First-principles data

- NaLiAu2Ge2 (Imm2): r2SCAN cell volume V 228.1 Å³, number of formula units Z 2
- orthorhombic Sr₂ZnSi (Amm2): r2SCAN unit cell volume 237.8 Å³, number of atoms in the cell 8
- rhombohedral Ba₆Pt₂AuN (R3): r2SCAN unit cell volume (hexagonal axes, Z = 3) 1102 Å³
- orthorhombic Y₂CuSe (Cmcm): r2SCAN unit cell volume (Z = 4) 368.3 Å³, volume per atom 23.02 Å³
- Ba3SnHf2O9 (P4/mmm): PBE+rVV10L unit cell volume (15 atoms) 219.4 Å³
- rhombohedral Mg₄ZnO₅ (R-3m): PBE conventional cell volume (hexagonal axes) 291.1 Å³, number of formula units Z 3
- MgSc2SnN4 (I-42m): r2SCAN unit cell volume (16 atoms) 228.0 Å³
- tetragonal CuAu₂Zn (I4/mmm): r2SCAN unit-cell volume (8 atoms) 120.1 Å³
- monoclinic SrVFeO₄ (Cm): PBE+U volume of the unit cell 846.7 Å³, number of atoms in the cell 56
- cubic CdZnGa₄O₈ (F-43m): SevenNet-l3i5 (machine-learned potential) cell volume V (56 atoms) 639.0 Å³, volume per atom 11.41 Å³
- LiNbO3-type gallium ferrite (R3c): r2SCAN conventional cell volume (hexagonal axes) 295.5 Å³, number of atoms in the cell 30, volume per atom 9.850 Å³
- orthorhombic LaOs₂B₂ (Fddd): PBEsol unit cell volume 603.6 Å³, number of formula units Z 8